Simulation summary

With DFT (r2SCAN), we obtain for monoclinic CuAgF₃ [C2/m] a net spin moment of 0.0 μB per atom.
With MS2, we obtain for bcc Fe [Im-3m] a net spin moment of 2.0 μB per atom. In the lab, it shows a saturation moment per atom of 2.22 μB (from saturation magnetisation).
Calculations on Cr2Se2ClI [Pmm2] (+3% biaxial strain in the (001) plane) with rev-vdW-DF2 yield a net spin moment of 1.0 μB per atom.
With DFT (r2SCAN), we obtain for monoclinic PuRh₂Na₃S₆ [C2/m] a net spin moment of 0.0 μB per atom.
Calculations on trigonal RhLiRbF₆(11-20) [P312] (10.5 Å film) with DFT (r2SCAN) yield a net spin moment of 0.1 μB per atom.
With DFT (r2SCAN), we obtain for Hf3Fe2Ru [P4/mmm] a net spin moment of 0.0 μB per atom.
With DFT (r2SCAN), we obtain for monoclinic GdSiO₄H [P2₁/c] a net spin moment of 0.0 μB per atom.
With r²SCAN+rVV10, we obtain for monoclinic PaSc₂K₃Se₆ [C2/m] a net spin moment of 0.0 μB per atom.
With DFT-PBEsol, we obtain for ZrMoN [P4/nmm] a net spin moment of 0.0 μB per atom.
With hybrid DFT (HSE06), we obtain for ErBO3 [C2/c] (remark: 4f moments left out) a net spin moment of 0.0 μB per atom.
With DFT (r2SCAN), we obtain for GaGeCN [R3m] a net spin moment of 0.0 μB per atom.
Calculations on antiperovskite Ca3BiN [Pm-3m] with DFT (r2SCAN) yield a net spin moment of 0.0 μB per atom.
With r²SCAN+rVV10, we obtain for monoclinic Hg(C₅H₃N₆)₂·2H₂O [P2₁/c] a net spin moment of 0.0 μB per atom.
Calculations on monoclinic RuAc₂O₆H [P2₁/c] with DFT (r2SCAN) yield a net spin moment of 0.0 μB per atom.
Calculations on 3R-NbS₂ with r²SCAN+rVV10 yield a net spin moment of 0.0 μB per atom.
Calculations on Cu2(SeO3)2·H2O [P21/c] with r²SCAN+U yield a net spin moment of 0.0 μB per atom.